Calculated properties

Cs3CoBr5 in I4/mcm, (110) surface, ending in Cs over 2 Br, from the bulk band edges by r2SCAN+U+rVV10 => surface electron affinity (EA) 2.76 eV
Sr$_2$PdSb in No. 11 by r2SCAN+rVV10 => magnetization M 0.00 μ_B/atom